Simulation summary

r2SCAN+rVV10 predicts that Fm-3m Al(100) on Cmcm La3TaO7(001) has a shortest nearest-neighbour distance across the interface of 1.78 Å and a potential step due to the interface dipole of 1.40 eV. r2SCAN+rVV10 gives C7H4O3Pb (space group P2_1/c) a lead electric field gradient (Vzz) of -22.5 ×10²¹ V/m² and a η of the EFG at Pb of 0.56. HSE06 hybrid DFT predicts that NaZrO(PO4) (space group C2/c) has a theoretical direct gap Eg^dir of 5.90 eV and a theoretical energy gap including spin-orbit interaction of 5.87 eV. r2SCAN+rVV10 gives LaBiZnO4 (space group C222_1) (treated as non-magnetic) a ΔHf of -2.20 eV/atom. r2SCAN+rVV10 predicts that cubic TaC (100) on tetragonal CuAl2 (101) has an ideal work of separation (W_sep) of 1.80 J/m2, a shortest nearest-neighbour distance across the interface of 2.04 Å and a work function difference (TaC minus CuAl2) of -0.975 eV. r2SCAN and r2SCAN+rVV10 gives Ca4P2Te (space group I-42d) a maximum Pockels coefficient r_max of 1.46 pm/V, a max. electro-optic FOM (n³r) of 30.7 pm/V and a largest electro-optic n³r normalised to the permittivity along the field of 1.71 pm/V. r2SCAN+rVV10 gives ordered Cs0.5Li0.5Br (space group P4/nmm) an energy above the hull (EAH) of 1 meV atom⁻¹, an atomization energy per atom of 3.24 eV/atom and a density ρ of 3.85 g/cc. r2SCAN+U shifted to the HSE06 gap gives FePaMoO6 (space group P-31c) a long-wavelength refractive index of 2.68, an electronic dielectric constant of 7.20, a n(589 nm) of 2.55, a double refraction at long wavelengths of 0.235, a 589 nm birefringence of 0.125 and a threshold energy for direct absorption of 1 per micrometer of 1.18 eV. phonons at Γ and the response to a field (r2SCAN+rVV10) gives La3AgSnS7 (space group P6_3) a static dielectric constant used in AMSET of 15.8 and an effective polar phonon frequency in energy units of 31 meV. r2SCAN meta-GGA gives SrPdCd4 (space group Pmma) an elastic shear modulus of 20 GPa and an elastic modulus (E) of 52 GPa. r2SCAN+rVV10 predicts that an ordered Mg0.5Cd0.5Se(110) slab (space group Pna2_1) has a specific surface energy of 0.51 J/m2. r2SCAN meta-GGA gives ordered CrAs0.5P0.5 (space group Pmmn) a C44 of 104 GPa, a C55 of 48.6 GPa and a C66 of 109 GPa. r2SCAN+rVV10 with HSE06 band edges gives a cubic V3Sb (100) contact on HfO2 (001) (Pbca) (remark: this method failed a lab check: a barrier's change between two metals on one substrate) an electron barrier height of 1.72 eV and a hole barrier height of 4.29 eV. r2SCAN+U gives a random substitutional alloy of (Fe0.25In0.75)2O3 (space group R-3c) a site-averaged size of the atomic-sphere spin moment on iron of 3.97 μB and a site-averaged size of the atomic-sphere spin moment on oxygen of 0.06 μB. r2SCAN meta-GGA predicts that Hf4AlSi4 (space group C2/m) has a volume of 16.7 A^3/atom. r2SCAN meta-GGA predicts that Sc4ZrCo (space group C2/m) has a zirconium electric field gradient (Vzz) of 5.31 ×10²¹ V/m², a η of the EFG at Zr of 0.30, a modulus of the zirconium nuclear quadrupole coupling e²Qq/h of 22.6 MHz, a highest Zr NQR frequency of 6.67 MHz, a cobalt electric field gradient (Vzz) of -3.04 ×10²¹ V/m² and a η of the EFG at Co of 0.26. r2SCAN meta-GGA gives Sc3Zr2Ag3 (space group Immm) an ε2^inter(3 eV) of 11 and an ε2^inter(5 eV) of 5.6. r2SCAN meta-GGA predicts that TaRu6Al5 (space group Cmmm) has a ΔHf of -0.76 eV/atom. r2SCAN meta-GGA predicts that Sn2Zn3Se2Te3 (space group C2/m) has a mean Zn-site bond distance (CN = 6) of 2.855 Å. DFT (PBEsol) gives Zr5MoSi4 (space group P4/m) a theoretical band gap Eg of 0.00 eV. r2SCAN meta-GGA predicts that lanthanum orthovanadate (space group P4/nbm) has a DOS effective mass md* of the conduction band of 1.3 mₑ, an effective conduction band density of states (300 K) of 3.8e+19 cm^-3, a splitting between the lowest and second-lowest conduction bands of 0.09 eV, an effective hole mass of 2.9 mₑ, a valence-band density-of-states effective mass of 9.1 mₑ and a VB effective density of states at 300 K of 6.9e+20 cm^-3. r2SCAN meta-GGA gives ScIr5Al4 (space group P4/mmm) a volume of 14.1 A^3/atom. r2SCAN meta-GGA predicts that Nb2MoGa2 (space group P4/mbm) has an average interband contribution to Im(ε) in the 800–2500 nm range of 44. r2SCAN+rVV10 with HSE06 band edges gives a F dopant on a S site in Cu2MgSiTe3S (space group Cm) (under the most favorable growth conditions for the defect) an E_form at the VBM (q = +1) of 1.42 eV, an E_form at the VBM (q = 0) of 2.69 eV and an E_form at the VBM (q = -1) of 2.99 eV. r2SCAN+rVV10 gives Ni5Ga2Te4 (space group P-3m1) a wavelength of the dip in R(λ) of 510 nm and a R at the reflectance dip of 47 %. r2SCAN with spin–orbit coupling gives RhPd7Pt4 (space group P-3m1) a magnetocrystalline anisotropy coefficient of 2.27 MJ/m³, a magnetic anisotropy ΔE of 2.5 meV per magnetic atom, a hardness parameter κ of 5.61, a theoretical limit of the magnetic energy product (BH)_max of 18 kJ/m³ and a spin contribution to the magnetization of 0.30 T. r2SCAN meta-GGA gives Mg6GeO8 (space group Fm-3m) a net magnetic moment μ of 0.00 μB per atom. HSE06 hybrid DFT predicts that a Ti vacancy in lead zirconate titanate 50/50 (space group I4mm) (remark: further charges may be stable) has a (+4/0) defect level above the top of the valence band of 0.56 eV, a (+4/0) defect level below the bottom of the conduction band of 2.88 eV, a (0/−4) defect level above the top of the valence band of 0.67 eV and a (0/−4) defect level below the bottom of the conduction band of 2.77 eV. r2SCAN meta-GGA predicts that Pa3Be2Si4 (space group C2/m) has a bare intraband plasma frequency ħω_p of 3.17 eV, a minimum principal-axis bare plasma energy ħω_p,min of 2.83 eV, a lowest bulk plasmon energy of 16.69 eV, a solar absorptance of an opaque sample of 45 %, a T_lum (film thickness 10 nm) of 30 % and an energy width ΔE of the hyperbolic window of 0.00 eV. r2SCAN+rVV10 gives SrPdSb (space group P-6m2) a real part of the dielectric function at 633 nm of 5.2 and an ε″(633 nm) of 7.4. optB86b-vdW predicts that a (100) film of IrSn4 (about 13 Å thick, with Ge for the outermost Sn) has a workfunction of 4.61 eV. r2SCAN meta-GGA predicts that ZrTa14W (space group Cmmm) has a resistivity–mean free path product along the worst axis of 7.90 ×10⁻¹⁶ Ω m².